Simulation summary

- NiZnAs (F4̄3m): revTPSS DOS near EF (about ±0.2 eV) 0.410 states/eV per atom, Fermi velocity averaged over the Fermi surface 7.037 10⁵ m/s
- Hf4AlP (I422), (100) surface, 6.5 Å film: LDA DOS near EF (about ±0.2 eV) 0.748 states/eV per atom
- TiSTe (P6̄m2): rVV10 DOS near EF (about ±0.2 eV) 0.810 states/eV per atom, spin polarization near the Fermi level 21.56 %, largest atomic spin magnetic moment 0.141 Bohr magnetons
- PtGaGe (F4̄3m), lattice fixed to that of CoGaGe: r²SCAN+rVV10 DOS near EF (about ±0.2 eV) 0.291 states/eV per atom, Fermi velocity averaged over the Fermi surface 10.16 10⁵ m/s, direction-averaged Drude plasma frequency 7.925 eV, mean ρ0 × λ over crystal directions 9.012 10⁻¹⁶ Ω m²
- RhPtCu4 (P4/mmm): BEEF-vdW DOS near EF (about ±0.2 eV) 0.791 states/eV per atom
- HfZr₂ (P6/mmm): r2SCAN DOS near EF (about ±0.2 eV) 0.701 states/eV per atom, Fermi velocity averaged over the Fermi surface 3.728 10⁵ m/s, direction-averaged Drude plasma frequency 3.822 eV, in-plane Drude plasma frequency 3.692 eV, Drude plasma frequency for light polarized along c 4.068 eV, mean ρ0 × λ over crystal directions 15.25 10⁻¹⁶ Ω m²
- Ru₂TiMoSi₄ (Pm): SG4 DOS near EF (about ±0.2 eV) 0.664 states/eV per atom
- (010)-oriented Ni₂SnSb surface (Pbcm), film 10.2 angstroms in thickness: r²SCAN+rVV10 DOS near EF (about ±0.2 eV) 0.563 states/eV per atom
- TaVC2 (Pmmn): PBEsol DOS near EF (about ±0.2 eV) 0.452 states/eV per atom, G_Hill 218.7 GPa, Young's modulus (Voigt–Reuss–Hill average) 535.8 GPa, isotropic Poisson ratio (VRH) 0.225, longitudinal sound velocity vl (polycrystalline) 7.603 km/s, polycrystalline shear wave velocity 4.528 km/s
- (110)-oriented WRhPt₃Ni surface (Cmcm), film 8.1 angstroms in thickness: TM DOS near EF (about ±0.2 eV) 1.107 states/eV per atom, spin polarization near the Fermi level -12.16 %, largest atomic spin magnetic moment 0.774 Bohr magnetons
- Nb₃MoN₄ (P6̄m2), (0001)-plane biaxial strain: +0.5%: LDA DOS near EF (about ±0.2 eV) 0.278 states/eV per atom
- Ti₂Ni₄ZnAl (P3̄m1), lattice fixed to that of Hf₂Ni₄ZnAl: PBEsol DOS near EF (about ±0.2 eV) 0.833 states/eV per atom, G_Hill 39.40 GPa, Young's modulus (Voigt–Reuss–Hill average) 106.2 GPa, C11 185.8 GPa, C12 101.8 GPa, C13 74.41 GPa
- (010)-oriented La₂C₂O surface (C2/c), film 4.3 angstroms in thickness: HSE12s DOS near EF (about ±0.2 eV) 0.357 states/eV per atom
- CaAuBi (P6₃mc), biaxially strained by +3% in the (0001) plane, cell otherwise fixed: PBEsol DOS near EF (about ±0.2 eV) 0.176 states/eV per atom, total energy per atom referenced to zero strain 21.61 meV atom⁻¹, average in-plane stress (σxx + σyy)/2 (tensile > 0) 4.209 GPa
- PdIn₂ (I4/mcm), (100)-plane biaxial strain: -1.6%: vdW-DF-cx DOS near EF (about ±0.2 eV) 0.388 states/eV per atom
- Hf₅Ni₃ (P4/mmm): rev-vdW-DF2 DOS near EF (about ±0.2 eV) 0.904 states/eV per atom
- TaNi₂Sn (Fm3̄m): rMS-RPBEl DOS near EF (about ±0.2 eV) 0.436 states/eV per atom, Fermi velocity averaged over the Fermi surface 4.930 10⁵ m/s
- Zn2La (Fd-3m): PBEsol (remark: doubtful: the average over energy may be far from the value at the Fermi level itself, and can even change the other way) DOS near EF (about ±0.2 eV) 0.470 states/eV per atom
- IrNiCu₂ (Pmm2): HSE06 DOS near EF (about ±0.2 eV) 0.646 states/eV per atom, Fermi velocity averaged over the Fermi surface 4.109 10⁵ m/s
- Ga₄As₃Sb (R3m), lattice fixed to that of In₄As₃Sb: PBEsol DOS near EF (about ±0.2 eV) 0.063 states/eV per atom
- (101̄0)-oriented RuCu₂Al₆ surface (P3̄m1), film 10.5 angstroms in thickness: r²SCAN+SOC DOS near EF (about ±0.2 eV) 0.430 states/eV per atom
- AgNbMoAl (P4mm): LAK DOS near EF (about ±0.2 eV) 0.771 states/eV per atom, Fermi velocity averaged over the Fermi surface 3.170 10⁵ m/s
- Sc2Pt2Ga3Al (Cm), (010) surface, 6.3 Å film: optB88-vdW DOS near EF (about ±0.2 eV) 0.735 states/eV per atom
- RbCsO₆ (Cmmm): PBEsol DOS near EF (about ±0.2 eV) 1.480 states/eV per atom
- BaPtCdGa₂ (I4̄m2), -2.25% [110] uniaxial strain, lateral dimensions fixed: PBEsol DOS near EF (about ±0.2 eV) 0.674 states/eV per atom, total energy per atom referenced to zero strain 3.163 meV atom⁻¹, uniaxial stress σ (positive in tension) -2.011 GPa
- SrCaN₄ (C2), under 2 GPa pressure: r²SCAN+rVV10 DOS near EF (about ±0.2 eV) 0.419 states/eV per atom
- LaRuPbSi (P2₁/m): SCAN DOS near EF (about ±0.2 eV) 0.369 states/eV per atom
- (001)-oriented Mg₈PdAu₂ surface (Immm), film 12.5 angstroms in thickness: HSE06 DOS near EF (about ±0.2 eV) 0.327 states/eV per atom
- Pd₃TeS₂Se₃ (P3m1): r²SCAN+rVV10 DOS near EF (about ±0.2 eV) 0.415 states/eV per atom
- TaHf2W3 (P4/mmm): OFR2 DOS near EF (about ±0.2 eV) 1.288 states/eV per atom
- SnSi₃ (Cmcm), (100)-plane biaxial strain: -0.75%: HSE06 DOS near EF (about ±0.2 eV) 0.135 states/eV per atom
- TaNb₂W₄Mo (R3̄m): PBEsol DOS near EF (about ±0.2 eV) 0.489 states/eV per atom, G_Hill 109.6 GPa, Young's modulus (Voigt–Reuss–Hill average) 289.1 GPa, C11 401.3 GPa, C12 194.2 GPa, C13 198.8 GPa